First-principles data

crystal, symmetry, system, theory, remark, result
NaMgIrH6, P-43m, -, r2SCAN, -, first-neighbor distance r(Ir–H) 1.65 Å; first-neighbor distance r(Mg–H) 2.30 Å; first-neighbor distance r(Na–H) 2.44 Å
BaC2O2N2, R-3c, at 600 K, r2SCAN, -, κ_L ∥ a (within one 100 nm grain) 0.94 W m-1 K-1; lattice thermal conductivity along the b axis within a single 100 nm grain 0.94 W m-1 K-1; lattice thermal conductivity κ_L of an individual 100 nm crystallite along the c axis 0.61 W m-1 K-1
LiSiB6, Imma, -, r2SCAN, -, shear modulus 148 GPa; Young modulus 340 GPa
huntite-type erbium aluminum borate, -, -, HSE06, 4f levels left out, calculated band gap 7.6 eV
SnS2, R-3m, +4.5% uniaxial strain along [1-100], r2SCAN+D3(BJ), -, lowest zone-center optical phonon frequency (negative if imaginary) 22.89 cm-1
La2Ni4ZnSi3, P-4m2, -, r2SCAN, "metallic, and in good metals electrons carry most of the heat", B/G ratio 2.76; longitudinal acoustic velocity 5.24 km s⁻¹; transverse elastic wave velocity v_t 2.59 km s⁻¹; average acoustic velocity 2.90 km s⁻¹; Debye temperature (Θ_D) 341 K; κ_min 0.90 W m-1 K-1
SrMg4AgIn2, R-3m, -, r2SCAN, -, plasma frequency 3.99 eV; r.m.s. Fermi speed 7.49 ×10⁵ m/s; resistivity–mean free path product (ρλ) 24.6 ×10⁻¹⁶ Ω m²; minimum unscreened plasma frequency 3.79 eV; ħω_p (max) 4.08 eV; figure of merit ρλ along the optimal transport axis 23.4 ×10⁻¹⁶ Ω m²
EuYIn2, P4/mmm, -, r2SCAN, -, plasma frequency 3.50 eV; r.m.s. Fermi speed 4.28 ×10⁵ m/s; resistivity–mean free path product (ρλ) 19.7 ×10⁻¹⁶ Ω m²; minimum unscreened plasma frequency 2.99 eV; ħω_p (max) 3.73 eV; figure of merit ρλ along the optimal transport axis 17.9 ×10⁻¹⁶ Ω m²
In2O3, -, "Al migration by the interstitial mechanism, bixbyite, charge +3", RPA+ on HSE06's orbitals, this method missed its lab check, migration energy barrier for 3D percolation 1.63 eV
Fm-3m PbS(100) on Cmc21 Al4CO4(010), -, -, r2SCAN+rVV10, -, ideal work of separation 0.534 J m-2; smallest cross-interface atomic separation 2.28 Å; potential step due to the interface dipole -0.519 eV
MgSn5O6, P4mm, "ε_biax = +2% in the (001) plane, all other strains zero", HSE06@PBE, -, calculated band gap 1.3 eV
Ti3ReNi2, P4/mmm, -, r2SCAN, -, lowest zone-center optical phonon frequency (negative if imaginary) 100.3 cm-1
NASICON-type NaHf2(AsO4)3, -, "N_O defect, crystallographic site 36f, atomic coordinates (0.01, 0.19, 0.19)", r2SCAN with HSE06 band edges, -, "zero-phonon line (ZPL) for electron capture at q = 0 3.56 eV; Franck–Condon shift for electron capture at charge 0 1.41 eV; ⟨ħω⟩ (e⁻ capture, initial q = 0) 63 meV; HR factor S, lower limit (e⁻ capture, charge state 0) 22.3; classical NMP barrier (e⁻ capture, initial charge state 0) 0.83 eV; emission peak energy for radiative electron capture in charge state 0 2.16 eV"
BaAg2Au2, I4/mmm, -, r2SCAN, "metallic, and in good metals electrons carry most of the heat", B/G ratio 4.33; longitudinal acoustic velocity 2.86 km s⁻¹; transverse elastic wave velocity v_t 1.20 km s⁻¹; average acoustic velocity 1.36 km s⁻¹; Debye temperature (Θ_D) 140 K; κ_min 0.35 W m-1 K-1
Ti6C2O, P4_2/mnm, "(0 0 1)-oriented surface, 9.2 Å thick", r2SCAN, -, E_vac − E_F 3.1 eV
LiCeTeSe, R3m, -, r2SCAN+rVV10, -, mean atomic volume 28 Å^3/atom
Zr2RuHg, P4/mmm, -, PBEsol, -, mean atomic volume 19 Å^3/atom
NaMnInCl4, P21/m, -, r2SCAN+U+rVV10 shifted to the HSE06 gap, -, "E_onset (direct absorption, α = 1/μm) 4.49 eV; calculated absorption threshold measured from the band-gap energy 0.27 eV; E_onset (direct absorption, α = 10/μm) 4.57 eV; optical absorption coefficient for vertical transitions at a wavelength of 589 nm 0.00 per μm; ideal solar cell efficiency for a 0.5 μm thick absorber with direct absorption only 0.0 %"
A15 V3Ir, -, +2.4% (110) biaxial strain, LDA, doubtful, average DOS within approximately ±0.2 eV of the Fermi level 0.769 states/eV per atom
TiTaO3N, P21, (100) surface, r2SCAN, -, γ_surf 1.4 J m-2
RuCuAl4, P4/mmm, +1.5% (001) biaxial strain, LDA, doubtful, E(ε) − E(0) 3.242 meV per atom
Li5Ga4, P-3m1, -, SCAN+rVV10, -, average DOS within approximately ±0.2 eV of the Fermi level 0.132 states/eV per atom
Hf3Te4, P6_3/m, -, r2SCAN+rVV10, -, DOS at E_F with SOC 0.34 per eV per atom
PtCuSb, Cmce, -, r2SCAN, -, Bader volume averaged over Pt sites 20.3 Å3; Bader volume averaged over Cu sites 12.2 Å3; Bader volume averaged over Sb sites 20.3 Å3